Computed values

Task: estimate the r2SCAN+rVV10 result for Sc4MgCl (space group P-6m2).
Answer: unit cell volume (Z = 1) 135.3 Å³ and volume per atom 22.55 Å³

Q: What does r2SCAN give for RbBaSrO6Cl (space group R3m)?
A: The cell volume (hexagonal axes, Z = 3) is 483.9 Å³.